| formula | symmetry | system | experiment | method | result |
|---|---|---|---|---|---|
| VWPt4 | P4/mmm, #123 | - | - | r2SCAN | energy above hull 33 meV/atom; cohesive energy 6.34 eV/atom; states at Fermi level 0.61 per eV per atom; unenhanced Sommerfeld coefficient 8.64 mJ/(mol K²); density 18.74 g/cm³; formation energy with spin-orbit coupling -0.425 eV/atom |
| DyNi2Pb | Fm-3m | - | - | PBEsol+DMFT | electronic heat capacity coefficient γ 9.204 mJ/(mol K²) |
| Mo3VTe8 | Pmm2, #25 | - | - | PBEsol+DMFT | electronic heat capacity coefficient γ 16.33 mJ/(mol K²) |
| gamma′-V2O5 | Pnma, #62 | - | V2O5 (Pmmn): heat capacity = 127.7 J/(mol K) (298 K) | r2SCAN | isochoric heat capacity (50 K) 21.7 J/(mol K); isochoric heat capacity (100 K) 53.9 J/(mol K); isochoric heat capacity (200 K) 100.1 J/(mol K); isochoric heat capacity (298 K) 125.3 J/(mol K); isochoric heat capacity (600 K) 156.8 J/(mol K); isochoric heat capacity (1000 K) 167.3 J/(mol K) |
| Ti8CoPd3 | P4/mmm, #123 | - | - | r2SCAN | energy above hull 7 meV/atom; cohesive energy 4.94 eV/atom; states at Fermi level 0.61 per eV per atom; unenhanced Sommerfeld coefficient 17.2 mJ/(mol K²); density 6.77 g/cm³ |
| Pd3PtAs8 | R-3, #148 | - | - | PET-OMAD-S (machine-learned potential) | mean linear thermal expansion coefficient at 300 K 9.188 10⁻⁶/K; mean Grüneisen parameter at 300 K 1.587; heat capacity at constant pressure at 300 K 283.1 J/(mol K); entropy at 298.15 K 369.2 J/(mol K) |
| Sc2Ta4C3P3 | C2/c, #15 | - | - | r2SCAN | energy above hull 96 meV/atom; cohesive energy 7.06 eV/atom; states at Fermi level 0.26 per eV per atom; unenhanced Sommerfeld coefficient 7.3 mJ/(mol K²); density 9.39 g/cm³; formation energy with spin-orbit coupling -0.980 eV/atom |
| Ti3Au4Al | I4/mmm | - | - | PBEsol+DMFT | electronic heat capacity coefficient γ 32.216 mJ/(mol K²) |
| Heusler NbCo2Al | - | ε = -1.5% along [001], all other strain components zero | - | PBEsol+DMFT | electronic heat capacity coefficient γ 24.960 mJ/(mol K²) |
| FeRu2Rh9 | P4/mmm, #123 | - | - | r2SCAN | energy above hull 33 meV/atom; cohesive energy 5.53 eV/atom; states at Fermi level 0.98 per eV per atom; unenhanced Sommerfeld coefficient 27.7 mJ/(mol K²); density 12.05 g/cm³ |
| La6CrGe2S14 | P1 | - | - | r2SCAN | isochoric heat capacity (50 K) 147 J/(mol K); isochoric heat capacity (100 K) 329 J/(mol K); isochoric heat capacity (200 K) 481 J/(mol K); isochoric heat capacity (298 K) 527 J/(mol K); isochoric heat capacity (600 K) 561 J/(mol K); isochoric heat capacity (1000 K) 568 J/(mol K) |
| Sc6Ru7Al16 | Fm-3m, #225 | - | - | r2SCAN | vibrational entropy (50 K) 38 J/(mol K); vibrational entropy (100 K) 180 J/(mol K); vibrational entropy (200 K) 496 J/(mol K); vibrational entropy (298 K) 740 J/(mol K); vibrational entropy (600 K) 1212 J/(mol K); vibrational entropy (1000 K) 1575 J/(mol K) |
| ZnIn4 | I4/mmm, #139 | - | - | r2SCAN | cohesive energy 2.16 eV/atom; states at Fermi level 0.39 per eV per atom; unenhanced Sommerfeld coefficient 4.55 mJ/(mol K²); density 7.29 g/cm³ |
| Sc2Ni3Si5 | Ibam, #72 | - | - | r2SCAN | energy above hull 0.0 meV/atom; cohesive energy 5.26 eV/atom; states at Fermi level 0.27 per eV per atom; unenhanced Sommerfeld coefficient 6.3 mJ/(mol K²); density 4.87 g/cm³ |
| ordered YTe0.5S0.5 | R3m, #160 | - | - | a learned potential, quasi-harmonic to first order, at constant pressure, without any electrons' part, on a structure that the potential relaxed and DFT didn't | heat capacity at constant pressure at 300 K by a learned potential 47.2 J/(mol K) |
| Hf2InB | R-3m | - | - | r2SCAN | energy above hull 63 meV/atom; cohesive energy 5.84 eV/atom; states at Fermi level 0.43 per eV per atom; unenhanced Sommerfeld coefficient 4.04 mJ/(mol K²); density 10.61 g/cm³; formation energy with spin-orbit coupling -0.512 eV/atom |
| Cs3Ce3YS8 | R-3m, #166 | - | - | r2SCAN+rVV10 | energy above hull 9 meV/atom; cohesive energy 5.08 eV/atom; states at Fermi level 0.92 per eV per atom; unenhanced Sommerfeld coefficient 32.7 mJ/(mol K²); density 4.02 g/cm³ |
| Ca8Mn6Ti2O23 | Pmm2, #25 | - | - | r2SCAN+U | energy above hull 76 meV/atom; states at Fermi level 0.03 per eV per atom; unenhanced Sommerfeld coefficient 3.1 mJ/(mol K²); density 4.28 g/cm³ |
| L12 VIr3 | - | - | - | PET-OMAD-S (machine-learned potential) | lowest optical phonon at the zone centre (negative if imaginary) 127.3 cm⁻¹; mean linear thermal expansion coefficient at 300 K 7.218 10⁻⁶/K; mean Grüneisen parameter at 300 K 2.433; heat capacity at constant pressure at 300 K 96.08 J/(mol K); entropy at 298.15 K 131.48 J/(mol K) |
| Au4InAl | P21/m | - | - | r2SCAN | energy above hull 60 meV/atom; cohesive energy 3.48 eV/atom; states at Fermi level 0.30 per eV per atom; unenhanced Sommerfeld coefficient 4.26 mJ/(mol K²); density 14.01 g/cm³; formation energy with spin-orbit coupling -0.208 eV/atom |
| trirutile MgTa2O6 | - | - | - | r2SCAN, harmonic | ratio of the lowest phonon gap's upper edge to its lower (1 if there is no gap) by r2SCAN 1.05; zero-point energy by r2SCAN 70.7 meV per atom; vibrational entropy at 298 K by r2SCAN 166.5 J/(mol K) |
| Hf4Mn | I4/m, #87 | - | - | r2SCAN | energy above hull 82 meV/atom; cohesive energy 5.71 eV/atom; states at Fermi level 0.81 per eV per atom; unenhanced Sommerfeld coefficient 9.50 mJ/(mol K²); density 12.99 g/cm³; formation energy with spin-orbit coupling 0.018 eV/atom |
| VRhGa | P-62m, #189 | - | - | r2SCAN | energy above hull 42 meV/atom; cohesive energy 4.83 eV/atom; states at Fermi level 0.21 per eV per atom; unenhanced Sommerfeld coefficient 1.47 mJ/(mol K²); density 8.91 g/cm³ |
| CaNiZn2 | Cmcm, #63 | - | - | r2SCAN | energy above hull 23 meV/atom; cohesive energy 2.69 eV/atom; states at Fermi level 0.54 per eV per atom; unenhanced Sommerfeld coefficient 5.08 mJ/(mol K²); density 5.31 g/cm³ |